DFT results

r2SCAN+rVV10 predicts that C24H26N2O14Zn2 in P-1, triclinic has an average QTAIM atomic volume of N of 13.6 Å^3, an average QTAIM atomic volume of H of 4.3 Å^3, an average QTAIM atomic volume of Zn of 10.8 Å^3, an average QTAIM atomic volume of C of 8.5 Å^3 and an average QTAIM atomic volume of O of 16.8 Å^3.